Simulation summary

compound  symmetry  system  method  remark  result
monoclinic gallium sesquioxide  -  O(i)-Ti(Ga) associate  r2SCAN  -  metastable transition level above valence band (+1/0) 1.65 eV; metastable transition level above valence band (0/-1) 1.44 eV
theta-aluminum(III) oxide  -  H(i)  HSE06  -  metastable transition level above valence band (+1/0) 5.41 eV; metastable transition level below conduction band (+1/0) 1.15 eV; metastable transition level above valence band (0/-1) 3.27 eV; metastable transition level below conduction band (0/-1) 3.30 eV
β-Si3N4  P63/m  Si on N's site next to Si on N's site  HSE06  Si_N–Si_N(-4) may not be converged; some electrons of Si_N–Si_N(-4) may be the host's own  metastable transition level above valence band (-3/-4) 5.03 eV; metastable transition level below conduction band (-3/-4) 0.74 eV
α-quartz germanium(IV) oxide  -  Hf(Ge)-F(O) associate  HSE06  F_O–Hf_Ge(-1) has rearranged away from the named sites  metastable transition level above valence band (0/-1) 3.72 eV; metastable transition level below conduction band (0/-1) 1.75 eV
monoclinic zirconium(IV) oxide  -  La(Zr)-Ca(Zr) associate  HSE06  the host may rearrange around Ca_Zr–La_Zr(-1)  metastable transition level above valence band (-1/-2) 2.13 eV; metastable transition level below conduction band (-1/-2) 3.08 eV
HfZrO4  Pc  Al on Hf's site next to W on Hf's site, an ordered alloy  HSE06  -  metastable transition level above valence band (-2/-3) 5.16 eV; metastable transition level below conduction band (-2/-3) 0.43 eV